{"formula": "Ca4BiNTe", "sg": "Cmcm", "case": "electrons", "xc": "HSE06 + spin-orbit coupling", "thermoelectric power at 900 K and a carrier density of 1e+18 cm⁻³ [μV K⁻¹]": -493, "thermoelectric power at 900 K and a carrier density of 1e+19 cm⁻³ [μV K⁻¹]": -314, "thermoelectric power at 900 K and a carrier density of 1e+20 cm⁻³ [μV K⁻¹]": -141}